First-principles data

According to mBJ, wurtzite AlN in P63mc (at 4.5 GPa) has a mean electron mass of 0.35 m_e.

According to DFT (r2SCAN), SrPbTi₂O₆ in No. 123 (remark: doubtful) has a mean electron mass of 0.67 m_e.

According to DFT (PBEsol), In₃P₂As in No. 119 (remark: doubtful: the gap is so narrow that the bands may be inverted) has a mean electron mass of 0.02 m_e.

According to DFT (LDA), TiNiGe half-Heusler (at 12 GPa) has a mean electron mass of 0.82 m_e.

According to DFT (PBE), HScO₂ in No. 205 (remark: doubtful) has a mean electron mass of 1.32 m_e.

According to DFT (PBEsol), NaCl-type SrS (+1.2% uniaxial strain along [111]) has a mean electron mass of 0.40 m_e.

At the r2SCAN+rVV10 level, Na₃PS₄ in No. 217 shows a mean electron mass of 0.61 m_e.

According to DFT (LDA), cubic CsO₄Cl (-0.5% uniaxial strain along [110]) has a mean electron mass of 0.58 m_e.

At the DFT (PBEsol) level, BaSrTi2O6 in Fm-3m shows a mean electron mass of 0.56 m_e.

According to RPBE, BN in No. 216 (-2% biaxial strain in the (001) plane) has a mean electron mass of 0.39 m_e.

At the DFT (PBEsol) level, Cs₃LiF₄ in No. 221 shows a mean electron mass of 0.55 m_e.

At the DFT (PBE) level, LiRhO₂ in No. 166 shows a mean electron mass of 0.68 m_e.